Calculated properties

O3Sb2 [P-3m1] by GGA-PBE -> magnetic moment 0.00 μB/formula unit